HSE06+SOC predicts that conduction-band electrons in BaAg2SnTeS3 (space group P1) has a highest power factor over relaxation time (300 K) of 8.8 ×10¹⁰ W/(m K² s), a highest power factor over relaxation time (600 K) of 21 ×10¹⁰ W/(m K² s) and a highest power factor over relaxation time (900 K) of 28 ×10¹⁰ W/(m K² s).
HSE06+SOC gives AgIn5Se8 (space group P-42m) a undoped Seebeck coefficient (900 K) of -476 μV/K.
PET-OMat-S (machine-learned potential) gives Ca8BiAsTe4Br2 (space group C222) (remark: without LO-TO splitting) a highest zone-center phonon of 220 cm-1.
r²SCAN+rVV10 gives C20H12CuN2O4 (space group C2/c) an electron mass (along a) of 8.5 m_e and an electron mass (along b) of 11 m_e.
r²SCAN+rVV10 predicts that InSnSe2 (space group R-3m) has an elastic constant (C11) of 79.1 GPa, an elastic constant (C12) of 42.9 GPa, an elastic constant (C13) of 50.5 GPa, an elastic constant (C33) of 77.6 GPa, an elastic constant (C44) of 30.1 GPa and an elastic constant (C14) of 11.0 GPa.
r2SCAN gives Mg2CuAu4 (space group I4/mmm) an elastic constant (C11) of 130 GPa, an elastic constant (C12) of 99.8 GPa, an elastic constant (C13) of 94.0 GPa, an elastic constant (C33) of 118 GPa, an elastic constant (C44) of 48.2 GPa and an elastic constant (C66) of 33.4 GPa.
r2SCAN gives the Cl_{O} defect in non-crystalline Al-O-N (42.9 at.% O and 14.3 at.% N, balance Al) (averaged over sites, E_F = E_VBM, relative to Cl2 and O2 molecules) (remark: the same calculation in HSE06 failed its lab check in oxides; a learned potential made the glass) a formation energy (charge +1) of 2.41 eV, a formation energy (charge 0) of 6.08 eV and a formation energy (charge -1) of 9.60 eV.
PET-OMat-S+D3(BJ) (machine-learned potential) predicts that MgZn6Se6Te (space group R3m) has a volume of 23.9 Å³/atom.
r²SCAN+rVV10 gives Nb (110) [Im-3m]/CaSnO3 (001) [Pnma] (remark: this method failed a lab check: work of separation) a work of separation of 3.86 J/m².
r2SCAN predicts that Ni2RhGe (space group P4/mmm) has a field gradient Vzz (Ge) of 4.16 ×10²¹ V/m², a field gradient's asymmetry (Ge) of 0.00, a quadrupole coupling size (Ge) of 19.7 MHz and a highest NQR line (Ge) of 3.28 MHz.
r²SCAN with HSE06 band edges gives the P_{N} defect in Zr3N4 (space group Pnma) (Wyckoff position 4c at (0.36, 0.25, 0.48), chemical potentials set by the host's decomposition phases) a formation energy with Fermi level at valence band top (charge +2) of 1.42 eV, a formation energy with Fermi level at valence band top (charge +1) of 2.31 eV and a formation energy with Fermi level at valence band top (charge 0) of 2.23 eV.
r²SCAN+rVV10 gives BaMg2Sb2 (space group I4/mmm) a mean phonon frequency (Ba) of 59 cm-1, a mean phonon frequency (Mg) of 224 cm-1 and a mean phonon frequency (Sb) of 98 cm-1.